First-principles data

Formula & Space group & Functional & Cell volume V (16 atoms) [Å³] \\
\hline
AlCa2LiO4 & I-42m, #121 & AM05 & 225.0 \\